{"formula": "Y2Ag3BiS6", "sg": "C2/m", "xc": "r²SCAN", "elastic constant C11 [GPa]": 75.0, "elastic constant C12 [GPa]": 55.1, "elastic constant C13 [GPa]": 67.8, "elastic constant C22 [GPa]": 124, "elastic constant C23 [GPa]": 49.0, "elastic constant C33 [GPa]": 88.1}
{"formula": "titanium dibromide", "sg": "P-3m1", "xc": "r2SCAN+U+rVV10", "elastic constant C11 [GPa]": 50.5, "elastic constant C12 [GPa]": 14.2, "elastic constant C13 [GPa]": 9.6, "elastic constant C33 [GPa]": 24.9, "elastic constant C44 [GPa]": 6.8, "elastic constant C14 [GPa]": -3.0}